Calculations on Ta on La's site in LaTa3O9 in C2/m with HSE06 (remark: further charges may be stable) yield a trap level E_t − E_v (+/2+) of 3.14 eV and a trap depth E_c − E_t (+/2+) of 0.65 eV.
Calculations on nitrogen incorporated on the selenium sublattice in Ga₂ZnSe₄ in P4̄2m, tetragonal with r2SCAN with HSE06 band edges (remark: further charges may be stable) yield a trap level E_t − E_v (−/0) of 0.86 eV and a trap depth E_c − E_t (−/0) of 1.32 eV.
With HSE06, we obtain for arsenic incorporated on the sulfur sublattice in InPS₄ in I4̄, tetragonal a trap level E_t − E_v (0/+) of 0.92 eV, a trap depth E_c − E_t (0/+) of 2.58 eV, a trap level E_t − E_v (−/0) of 1.95 eV and a trap depth E_c − E_t (−/0) of 1.55 eV.
With PBE0, we obtain for a complex of calcium incorporated on the aluminum sublattice and a vacant aluminum site in wurtzite AlN (remark: Ca_Al–v_Al(-4) may not be converged; Ca_Al–v_Al can rearrange into a lower defect) a trap level E_t − E_v (4−/3−) of 3.57 eV.
With HSE06, we obtain for Si vacancy in Na3SiSe4 in P21/c (site 4e at 0.11 0.22 0.03) a trap level E_t − E_v (−/0) of 2.09 eV and a trap depth E_c − E_t (−/0) of 0.64 eV.
With HSE06, we obtain for a silicon interstitial in olivine-type Ca₂SiSe₄ a trap level E_t − E_v (2+/4+) of 0.32 eV, a trap depth E_c − E_t (2+/4+) of 3.13 eV, a trap level E_t − E_v (0/2+) of 1.45 eV, a trap depth E_c − E_t (0/2+) of 2.00 eV, a trap level E_t − E_v (−/0) of 2.51 eV and a trap depth E_c − E_t (−/0) of 0.95 eV.
With r2SCAN, we obtain for C on S's site next to Nb on W's site in 2H-WS2 in P63/mmc a trap level E_t − E_v (2−/−) of 0.89 eV.
With HSE06, we obtain for interstitial F in Li2GeF6 in P42/mnm a trap level E_t − E_v (0/+) of 1.07 eV, a trap depth E_c − E_t (0/+) of 7.74 eV, a trap level E_t − E_v (−/0) of 3.28 eV and a trap depth E_c − E_t (−/0) of 5.54 eV.
Calculations on lithium incorporated on the magnesium sublattice in MgZn₂As₂O₈ in P2₁/c, monoclinic with DD-RSH-CAM (remark: further charges may be stable) yield a trap level E_t − E_v (−/0) of 2.38 eV and a trap depth E_c − E_t (−/0) of 5.02 eV.
With r2SCAN+rVV10 with HSE06 band edges, we obtain for a vacant zinc site in Zn₂SrSb₂ in P3̄m1, trigonal a trap level E_t − E_v (−/0) of 0.01 eV, a trap depth E_c − E_t (−/0) of 0.36 eV, a trap level E_t − E_v (2−/−) of 0.05 eV and a trap depth E_c − E_t (2−/−) of 0.33 eV.
Calculations on fluorine incorporated on the oxygen sublattice in monoclinic Nb₂SrO₆ (4e (0.25, 0.14, 0.37)) with r2SCAN with HSE06 band edges (remark: further charges may be stable) yield a trap level E_t − E_v (0/+) of 4.08 eV.
With r2SCAN with HSE06 band edges, we obtain for Pb on Sm's site in Pb2SmAl3O8 in Pn-3m (remark: The perfect crystal gains by a distortion that a defect or a carrier set off in another calculation, so it is probably unstable at 0 K, and these numbers are for the undistorted form; 4f levels left out) a trap level E_t − E_v (−/0) of 1.73 eV and a trap depth E_c − E_t (−/0) of 2.34 eV.
With r2SCAN+rVV10 with HSE06 band edges, we obtain for lead incorporated on the bismuth sublattice in InBiSe₃ in R3m, rhombohedral a trap level E_t − E_v (−/0) of 0.01 eV and a trap depth E_c − E_t (−/0) of 1.21 eV.
With r2SCAN with HSE06 band edges, we obtain for Ti vacancy in Sm2Ti2O5S2 in I4/mmm (remark: 4f levels left out) a trap level E_t − E_v (4−/3−) of 0.37 eV and a trap depth E_c − E_t (4−/3−) of 1.61 eV.
Calculations on a vacant hydrogen site in C₁₁H₁₃ClN₂O₂ in P2₁, monoclinic (Wyckoff site 2a, x = 0.18, y = 0.02, z = 0.57) with DD-RSH-CAM (remark: further charges may be stable) yield a trap level E_t − E_v (−/0) of 2.70 eV and a trap depth E_c − E_t (−/0) of 3.13 eV.
Calculations on K on Nd's site in KNdS2 in R-3m with r2SCAN+rVV10 with HSE06 band edges (remark: further charges may be stable; 4f levels left out) yield a trap level E_t − E_v (2−/−) of 0.97 eV and a trap depth E_c − E_t (2−/−) of 2.16 eV.
With r2SCAN with HSE06 band edges, we obtain for a gallium-on-copper antisite in Ga₂AuCuO₄ in P6̄m2, hexagonal (remark: further charges may be stable) a trap level E_t − E_v (+/2+) of 0.14 eV, a trap depth E_c − E_t (+/2+) of 1.35 eV, a trap level E_t − E_v (0/+) of 0.72 eV and a trap depth E_c − E_t (0/+) of 0.77 eV.
Calculations on interstitial H in La2NBr2F in Ibam with r2SCAN with HSE06 band edges yield a trap level E_t − E_v (−/+) of 2.81 eV and a trap depth E_c − E_t (−/+) of 0.96 eV.
With HSE06, we obtain for cobalt incorporated on the magnesium sublattice in chalcopyrite MgGeP₂ a trap level E_t − E_v (−/0) of 1.66 eV and a trap depth E_c − E_t (−/0) of 0.45 eV.
Calculations on magnesium incorporated on the scandium sublattice in Sc₂C₃N₆ in R3̄c, rhombohedral with r2SCAN with HSE06 band edges (remark: further charges may be stable) yield a trap level E_t − E_v (−/0) of 1.01 eV and a trap depth E_c − E_t (−/0) of 3.66 eV.
Calculations on a complex of chlorine incorporated on the tellurium sublattice and nitrogen incorporated on the tellurium sublattice in cubic ZnTe with HSE06 (remark: the host may rearrange around Cl_Te–N_Te(-2)) yield a trap level E_t − E_v (2−/0) of 2.08 eV and a trap depth E_c − E_t (2−/0) of 0.16 eV.
With r2SCAN with HSE06 band edges, we obtain for nitrogen incorporated on the oxygen sublattice in tetragonal scheelite VBiO₄ a trap level E_t − E_v (2+/3+) of 1.29 eV and a trap depth E_c − E_t (2+/3+) of 2.00 eV.
With r2SCAN with HSE06 band edges, we obtain for a scandium interstitial in zircon-type VScO₄ in I4₁/amd, tetragonal (remark: further charges may be stable) a trap level E_t − E_v (2+/3+) of 2.76 eV, a trap depth E_c − E_t (2+/3+) of 1.40 eV and a trap level E_t − E_v (+/2+) of 3.15 eV.
Calculations on Ca on Al's site in Ca3Al2As4 in C2/c with r2SCAN with HSE06 band edges yield a trap level E_t − E_v (−/0) of 0.01 eV and a trap depth E_c − E_t (−/0) of 1.72 eV.